formula & space group & system & functional & remark & result \\
\hline
Rb₃LiCd₂F₉ & P3̄m1, #164 & - & HSE06 & - & theoretical band gap in one spin channel 6.95 eV \\
a-SiSrMgOx (Si:Sr:Mg = 77:14:9) & - & - & r²SCAN+rVV10 & a learned potential made the glass & density 2.675 g cm⁻³; elastic modulus (E) 68.1 GPa; average cation coordination number 4.38; mean bond distance 1.863 Å; ΔEf -3.04 eV atom⁻¹ \\
Ba₂Au₃Ga₄Si & P4̄m2, #115 & - & r2SCAN & - & maximum ρλ over the transport axes 39.8 ×10⁻¹⁶ Ω m² \\
Sc₂InGaO₆ & P3̄m1, #164 & - & r2SCAN & - & CBM effective mass 0.31 m_0 \\
CoIn₂Te₄ & I4̄2m, #121 & - & r²SCAN+rVV10 & - & avg. Bader vol. (Co) 16.6 Å³; avg. Bader vol. (In) 24.4 Å³; avg. Bader vol. (Te) 41.6 Å³ \\
MgCoF₆ & P3̄1c, #163 & - & r²SCAN+U & - & me* in the ab plane 32 m_0 \\
delafossite CuGaO₂ & - & Ga-site Re, 7.69% Re & r²SCAN+D3(BJ)-ATM & doubtful: the moment doesn't fit the electron count, so bands are partly filled on this k-mesh & net magnetic moment of the simulation cell (spin only) 2.518 μ_B; largest atomic spin magnetic moment 1.472 μ_B \\
Na2TeCl4I2 & I4/m & - & SevenNet-0+D3(BJ) (machine-learned potential) & without LO-TO splitting & highest Γ-point phonon frequency 263 cm^-1 \\
LaScMg4 & Cm & - & r2SCAN & - & magnitude of CQ(Sc) 7.70 MHz; highest pure quadrupole resonance frequency of scandium 1.59 MHz \\
BiScRuO₆ & P3̄1c, #163 & - & r2SCAN & - & maximum ρλ over the transport axes 87.0 ×10⁻¹⁶ Ω m²; transport spin polarization -4 % \\
Fe₂Se₃O₁₂ & P2₁/c, #14 & - & HISS & not the ground state & net magnetization 0.59 μB/atom \\
Rh₄Zn₃Sb & Im3̄m, #229 & - & G0W0@r²SCAN & - & τe at 2 eV (G₀W₀) 9.9 fs; λ_IMFP of electrons at an energy of 2 eV (G0W0) 8.6 nm; λ_IMFP of electrons at an energy of 5 eV (G0W0) 1.7 nm; G0W0 hole lifetime at 2 eV 4.5 fs; hole IMFP at 2 eV (G0W0) 1.1 nm \\